Task: estimate the MACE-MPA-0 (machine-learned potential) result for cubic SiGe7 (space group P-43m).
Answer: volume of the unit cell 183.1 Å³, number of formula units Z 1 and volume per atom 22.89 Å³

Task: estimate the PBE result for cubic Ba2ZrSnO6 (space group Fm-3m).
Answer: volume of the unit cell (Z = 4) 596.4 Å³

Task: estimate the r2SCAN+rVV10 result for Sn2OF2 (space group C2/m).
Answer: cell volume V 357.9 Å³, number of atoms in the cell 20 and volume per atom 17.89 Å³

Task: estimate the r2SCAN result for monoclinic CsAg2TaTe4 (space group P2).
Answer: unit cell volume 324.6 Å³ and number of formula units Z 1

Q: What does PET-MAD-S 1.6+D3(BJ) (machine-learned potential) give for monoclinic Ca2WMoO8 (space group C2)?
A: The volume of the unit cell is 322.6 Å³, the number of formula units Z is 2 and the volume per atom is 13.44 Å³.

Task: estimate the r2SCAN result for trigonal LiBe11NbO13 (space group P3m1).
Answer: conventional cell volume 189.8 Å³ and number of atoms in the cell 26

Q: What does r2SCAN give for orthorhombic Dy4Zn5Ge6 (space group Cmc21)?
A: The cell volume (60 atoms) is 1182 Å³ and the volume per atom is 19.70 Å³.

Q: What does PBEsol give for triclinic Pd3Ni3CuAu2In3 (space group P-1)?
A: The volume of the conventional unit cell (Z = 1) is 178.1 Å³.

Task: estimate the PBEsol result for Ca2LuWO6 (space group C2/m).
Answer: conventional cell volume (Z = 2) 254.5 Å³

Q: What does r2SCAN give for orthorhombic ScTi2P (space group Cmcm)?
A: The unit cell volume (16 atoms) is 273.3 Å³.

Task: estimate the HSE06 result for SnSiGe2 (space group Pmm2).
Answer: unit cell volume 99.70 Å³ and number of atoms in the cell 4

Q: What does SevenNet-l3i5 (machine-learned potential) give for monoclinic iridium diphosphide (IrP2) (space group P21/c)?
A: The volume of the conventional unit cell (12 atoms) is 185.6 Å³ and the volume per atom is 15.47 Å³.

Q: What does rev-vdW-DF2 give for trigonal PbZnS2 (space group P3m1)?
A: The unit cell volume (Z = 1) is 104.1 Å³.

Task: estimate the PET-OMAD-S (machine-learned potential) result for monoclinic Ba4AlInSn2Bi2 (space group Pm).
Answer: cell volume V 367.5 Å³ and number of atoms in the cell 10

Task: estimate the r2SCAN+rVV10 result for trigonal Hf(HPO3)2 (space group P-3).
Answer: unit-cell volume (Z = 1) 134.2 Å³ and volume per atom 12.20 Å³

Task: estimate the LAK result for tetragonal GaYN2 (space group P-4m2).
Answer: cell volume V 60.26 Å³, number of formula units Z 1 and volume per atom 15.06 Å³

Q: What does r2SCAN give for rhombohedral InGaNAs (space group R3m)?
A: The volume of the unit cell (hexagonal axes) is 227.3 Å³ and the number of atoms in the cell is 12.

Q: What does r2SCAN give for La2MgIr4Sb3 (space group P-4m2)?
A: The unit-cell volume (10 atoms) is 212.3 Å³.

Task: estimate the r2SCAN+rVV10 result for NiTe (space group R-3m).
Answer: conventional cell volume (hexagonal axes, 12 atoms) 251.9 Å³ and volume per atom 20.99 Å³

Q: What does PBEsol give for Ga2PAs (space group Pmc21)?
A: The unit-cell volume is 170.5 Å³ and the number of formula units Z is 2.

Q: What does SevenNet-l3i5 (machine-learned potential) give for HfWO5 (space group Pmn21)?
A: The cell volume is 205.6 Å³ and the number of formula units Z is 2.

Task: estimate the revPBE+D3(BJ) result for cubic indium monosulfide (InS) (space group Fm-3m).
Answer: unit cell volume 174.1 Å³ and number of formula units Z 4

Q: What does B3LYP give for Sr13YCu27PdO28 (space group P1)?
A: The unit cell volume (70 atoms) is 1098 Å³.

Q: What does PET-MAD-S 1.6 (machine-learned potential) give for cubic NiSn (space group P213)?
A: The unit cell volume is 128.0 Å³, the number of formula units Z is 4 and the volume per atom is 16.00 Å³.